First-principles data

The (100) surface of Pb2PtO4 (Pbam) was studied in r²SCAN+rVV10, where its surface energy equals 0.57 J/m2.